Simulation summary

Cd15Zn16AlPTe31 in P1 | HSEsol | conventional cell volume 1943 Å³ | number of atoms in the cell 64
Nb5WMn4 in P4/mmm | PET-OMat-S (machine-learned potential) | conventional cell volume 150.9 Å³ | number of atoms in the cell 10 | volume per atom 15.09 Å³
zirconium tantalum oxide ZrTa2O6 in P21/c | HSE | conventional cell volume (36 atoms) 428.8 Å³
Cu2Ga6AsP3Te4 in Fmm2 | PET-MAD-S 1.6+D3(BJ) (machine-learned potential) | conventional cell volume 1506 Å³ | number of atoms in the cell 64
Pd-Cu-Al compound PdCuAl2 in P-3m1 | PET-OMAD-S (machine-learned potential) | conventional cell volume 62.96 Å³ | number of atoms in the cell 4
Hf-Mo-Fe compound HfMoFe in Imma | GGA-PBEsol | conventional cell volume (12 atoms) 183.7 Å³ | volume per atom 15.30 Å³
strontium iron hydride Sr2FeH6 in Fm-3m | GGA-PBE | conventional cell volume 412.2 Å³ | number of atoms in the cell 36
strontium bismuth niobium oxide Sr2BiNbO6 in Amm2 | r2SCAN+rVV10 | conventional cell volume (20 atoms) 448.5 Å³
niobium iron boride NbFeB in P-62m | r²SCAN | conventional cell volume 100.1 Å³ | number of formula units Z 3 | volume per atom 11.12 Å³
MoAl12 in Im-3 | revTPSS | conventional cell volume 426.4 Å³ | number of atoms in the cell 26 | volume per atom 16.40 Å³
Ba-Rh compound Ba2Rh in Fm-3m | HSE | conventional cell volume 428.5 Å³ | number of atoms in the cell 12
Pd-Cu-Au-In compound Pd3CuAu2In6 in R-3 | r²SCAN | conventional cell volume (hexagonal axes) 747.1 Å³ | number of atoms in the cell 36 | volume per atom 20.75 Å³
strontium cadmium oxide Sr2CdO3 in P-3m1 | PET-OMAD-S (machine-learned potential) | conventional cell volume (Z = 1) 91.80 Å³ | volume per atom 15.30 Å³
CsBe2BO3F2 in R32 | r²SCAN | conventional cell volume (hexagonal axes, 27 atoms) 367.9 Å³
Al4C2Sn in R3m | PET-MAD-S 1.6 (machine-learned potential) | conventional cell volume (hexagonal axes) 316.8 Å³ | number of atoms in the cell 21
Sr2TaNb4O9 in P4/mmm | r²SCAN | conventional cell volume 207.4 Å³ | number of formula units Z 1
Ca-Ag-Zn-Al compound CaAgZnAl2 in Imm2 | AM05 | conventional cell volume (10 atoms) 194.2 Å³
BaPb3 in R-3m | SevenNet-l3i5 (machine-learned potential) | conventional cell volume (hexagonal axes, Z = 9) 1263 Å³
HgAg2I4 in I-42m | r²SCAN | conventional cell volume 538.5 Å³ | number of atoms in the cell 14
Ca-Cu-Al compound Ca3Cu2Al9 in Immm | r²SCAN | conventional cell volume (Z = 2) 535.9 Å³
ytterbium platinum germanide YbPtGe in Pnma | r²SCAN | conventional cell volume (12 atoms) 229.3 Å³
In6P3SbAs2 in Cm | HSE | conventional cell volume 672.8 Å³ | number of formula units Z 2 | volume per atom 28.03 Å³
Nb-Al compound NbAl4 in I4/m | r2SCAN+D3(BJ)-ATM+SOC | conventional cell volume (Z = 2) 158.4 Å³
AsSb in Fm-3m | r2SCAN+rVV10 | conventional cell volume 193.5 Å³ | number of formula units Z 4